Computed values

C<sub>6</sub>Br<sub>4</sub>F<sub>8</sub>N<sub>2</sub>O<sub>6</sub> in P-1 was studied in HSE06+D3(BJ), where its unit cell volume (Z = 1) equals 439.3 Å³.

HgZnSe<sub>2</sub> in I-42d was studied in HSE06, where its volume of the unit cell equals 417.1 Å³, its number of formula units Z equals 4 and its volume per atom equals 26.07 Å³.

Within Tersoff (force field), 10H-SiC in P3m1 is found to have a volume of the conventional unit cell (20 atoms) of 201.7 Å³.

Within MACE-MPA-0 (machine-learned potential), Hf3MoW2N6 in P3 is found to have a cell volume (12 atoms) of 138.3 Å³.

Within PET-OMAD-S+D3(BJ) (machine-learned potential), ordered CdSe<sub>0.6</sub>Te<sub>0.4</sub> in Imm2 is found to have a unit cell volume of 588.1 Å³, a number of atoms in the cell of 20 and a volume per atom of 29.41 Å³.

Ga<sub>2</sub>GeSb in I4/mmm was studied in r2SCAN+rVV10, where its conventional cell volume equals 171.0 Å³ and its number of formula units Z equals 2.

Within revPBE, zinc-blende SiGe in F-43m is found to have a cell volume V of 182.5 Å³, a number of formula units Z of 4 and a volume per atom of 22.82 Å³.

TiMo5Pt2 in P-4m2 was studied in PET-OMat-S (machine-learned potential), where its cell volume V equals 125.5 Å³ and its number of formula units Z equals 1.

Within r2SCAN, GdNbSiN<sub>4</sub> in Fddd is found to have a unit cell volume (224 atoms) of 2957 Å³.

Within r2SCAN+rVV10, ordered Mg<sub>0.5</sub>Cd<sub>0.5</sub>S in P3m1 is found to have a volume of the unit cell (4 atoms) of 95.08 Å³.

Within HSE06+D3, TlCl in Pm-3m is found to have a unit-cell volume of 54.60 Å³ and a number of formula units Z of 1.

BaPbCrNbO6 in F-43m was studied in PBE, where its volume of the unit cell (Z = 4) equals 522.7 Å³.